First-principles data

indium orthoborate (space group No. 62) by r2SCAN → conduction-band effective mass 0.45 m₀
ordered Hf0.5Zr0.5B2 (space group No. 71) by r2SCAN+D3(BJ)-ATM+SOC → N(E) within ~0.2 eV of EF 0.098 states/eV per atom
Sr4CeHfO8 (space group No. 10) by r2SCAN → ΔE_hull 39 meV/atom, cohesive energy Ec 6.23 eV atom⁻¹, density ρ 6.06 g/cc, formation energy per atom including spin-orbit coupling -3.358 eV atom⁻¹
MgCu2-type YNi2(110)/fcc Cu(110) interface, lattice match 3 by r2SCAN+rVV10 → work of separation 4.05 J/m2, shortest nearest-neighbor distance across the interface 2.43 Å, Φ(film) − Φ(substrate) -0.490 eV
LaMgPd2Al (space group No. 129) by r2SCAN → free-carrier plasma energy without interband screening 4.50 eV, minimum Drude plasma frequency over polarization directions 4.21 eV, lowest plasmon excitation energy 10.92 eV, −Re(ε)/Im(ε) at a wavelength of 633 nm 0.66, solar absorptance at zero transmittance 34 %, T_vis of a 10 nm film 37 %
Pt3Sn2S2 (space group No. 166) by r2SCAN → calculated bandgap 0.00 eV
ordered YSc0.5In0.5N2 (space group No. 123), under biaxial strain of +1.5% in the (001) plane by vdW-DF3-opt1 → softest optical mode frequency at q = 0 (negative if unstable) -203.1 cm^-1
Ba3TaP3O (space group No. 62) by r2SCAN+rVV10 → electron density-of-states effective mass 1.9 m₀, conduction-band effective DOS at 300 K 6.5e+19 cm^-3, splitting between the lowest and second-lowest conduction bands 0.00 eV, hole effective mass mh* 1.0 m₀, mh* (DOS) 1.3 m₀, 300 K effective density of valence-band states NV 3.9e+19 cm^-3